DFT results

crystal, symmetry, theory, result
ScGa2, P6/mmm, LDA, cell volume (3 atoms) 49.82 Å³
elpasolite CLYC, -, r²SCAN, cell volume 1155 Å³; number of atoms in the cell 40
triclinic HfSe2I2, "P-1, triclinic", PET-OMat-S+D3(BJ) (machine-learned potential), cell volume (Z = 2) 305.8 Å³; volume per atom 30.58 Å³
Ca4Ag16BiSb3, P-43m, PET-MAD-S 1.6 (machine-learned potential), cell volume 502.7 Å³; number of formula units Z 1; volume per atom 20.95 Å³
tetragonal K2BeSiSe4, "I-42m, tetragonal", r²SCAN, cell volume (16 atoms) 393.0 Å³
monoclinic RbZnI3, "C2/m, monoclinic", SevenNet-0+D3(BJ) (machine-learned potential), cell volume 806.0 Å³; number of formula units Z 4
orthorhombic Zn(C3H2O2N3)(HCO2), "Pca21, orthorhombic", r²SCAN, cell volume 712.2 Å³; number of formula units Z 4
orthorhombic Mg2Zn16P6Se9, "F222, orthorhombic", r²SCAN+rVV10, cell volume 2732 Å³; number of formula units Z 4